First-principles data

Q: What does r2SCAN with HSE06 band edges give for B vacancy in MgB9N [R-3m] (site 18h at 0.11 0.89 0.54)?
A: The emission width at 300 K (hole capture at charge -2) is 0.47 eV.